formula  symmetry  system  method  result
wurtzite ZnO  P63mc  carriers: electrons  PBEsol, with HSE06's band energies  electron momentum scattering time 51 fs; magnitude of the thermoelectric power α for electron doping of 10¹⁸ cm⁻³ within that model 280 μV K⁻¹; share of electron resistivity from LA and TA phonon scattering (nearest 5%) 25 %; electron density-of-states effective mass (HSE06) 0.25 mₑ
tetragonal RbAuTe₂  P4/mbm, no. 127  -  PBEsol, with HSE06's band energies  electron momentum scattering time 5 fs; best-axis electron mobility from a full-matrix-element calculation 38 cm2/V·s; electron density-of-states effective mass (HSE06) 4.55 mₑ; magnitude of the thermoelectric power α for electron doping of 10¹⁸ cm⁻³ within that model 640 μV K⁻¹; μ(m*_DOS/m0)^(3/2) for electrons 140 cm2/V·s; μn (∥ c) 38 cm2/V·s